BeSe (110) on an orthorhombic perovskite BaTiO<sub>3</sub> (100) substrate was studied in r2SCAN+rVV10 with HSE06 band edges, where its valence band discontinuity ΔE<sub>v</sub> (positive if higher in BeSe) equals 1.51 eV and its conduction band discontinuity ΔE<sub>c</sub> (positive if higher in BeSe) equals 1.33 eV.
Within HSE06, PtF<sub>5</sub> (C2/c, No. 15) is found to have a calculated minimum direct energy gap of 2.00 eV.